Calculated properties

1. GeBiTe2Se (No. 5): GW (G₀W₀@r²SCAN) calculated electronic band gap 0.9 eV